| Crystal | Symmetry | Theory | Result |
|---|---|---|---|
| CuGaC4P4 | P-43m | r2SCAN meta-GGA | conventional cell volume 293.0 Å³; number of atoms in the cell 10; volume per atom 29.30 Å³ |
| rhombohedral AgAu | R-3m, rhombohedral | GGA-PBE | conventional cell volume (hexagonal axes) 107.9 Å³; number of formula units Z 3; volume per atom 17.98 Å³ |
| GaBNP | C2/m | vdW-DF2 | conventional cell volume (16 atoms) 248.3 Å³ |
| tetragonal GaZn<sub>3</sub>Pd<sub>4</sub>Ba<sub>2</sub> | P-4m2, tetragonal | r2SCAN meta-GGA | conventional cell volume (10 atoms) 210.4 Å³ |
| Li2Gd2SiGe | Pmmn | PBE+U | conventional cell volume 492.5 Å³; number of formula units Z 4; volume per atom 20.52 Å³ |
| cubic ordered Mg<sub>0.75</sub>Cd<sub>0.25</sub>S | Pm-3m, cubic | PET-OMat-S (machine-learned potential) | conventional cell volume (8 atoms) 150.0 Å³ |
| monoclinic ZrHf<sub>2</sub>SiO<sub>8</sub> | P2, monoclinic | r2SCAN meta-GGA | conventional cell volume (Z = 1) 150.1 Å³ |
| tetragonal VFeSbO<sub>6</sub> | P4<sub>2</sub>nm, tetragonal | r²SCAN+U | conventional cell volume (18 atoms) 191.5 Å³ |
| CuAu3Sb8 | C2/m | GGA-PBEsol | conventional cell volume 599.6 Å³; number of formula units Z 2; volume per atom 24.99 Å³ |
| orthorhombic PtSnS<sub>4</sub> | Imma, orthorhombic | r2SCAN meta-GGA | conventional cell volume (24 atoms) 534.0 Å³ |
| tetragonal CdSiN<sub>2</sub> | I-42d, tetragonal | r2SCAN meta-GGA | conventional cell volume 188.2 Å³; number of atoms in the cell 16; volume per atom 11.76 Å³ |
| orthorhombic AlAg<sub>2</sub>Pd<sub>2</sub> | Fmmm, orthorhombic | r2SCAN meta-GGA | conventional cell volume 310.0 Å³; number of formula units Z 4 |
| orthorhombic AlIn<sub>2</sub>P<sub>3</sub> | Imm2, orthorhombic | HSE06 hybrid DFT | conventional cell volume 285.4 Å³; number of atoms in the cell 12 |
| trigonal Al<sub>6</sub>AsNSb<sub>4</sub> | P3m1, trigonal | GGA-PBE | conventional cell volume (Z = 1) 308.3 Å³ |
| monoclinic AlCr<sub>2</sub>C | C2/m, monoclinic | MACE-MPA-0 (machine-learned potential) | conventional cell volume (8 atoms) 88.37 Å³; volume per atom 11.05 Å³ |
| cubic NbN | Fm-3m, cubic | r2SCAN meta-GGA | conventional cell volume 85.84 Å³; number of atoms in the cell 8; volume per atom 10.73 Å³ |